MnGa2SbO8 [Cmmm] / r²SCAN+rVV10 (remark: doubtful: it includes the strain energy of another functional's geometry) / E_f -1.85 eV atom⁻¹